Calculated properties

Task: estimate the DFT-r2SCAN result for orthorhombic RbSc₂F₇ (Cmmm).
Answer: unit cell volume 287.7 Å³, number of atoms in the cell 20 and volume per atom 14.39 Å³

Q: What does DFT-r2SCAN give for cubic LiHf₃N₄ (Pm3̄m)?
A: The unit cell volume (8 atoms) is 88.32 Å³ and the volume per atom is 11.04 Å³.